First-principles data

rhombohedral Mg4Pt2Ag (R-3m, No. 166) by r²SCAN => relative mass loss Δm/m_0 for the first Mg removal step 2.0 %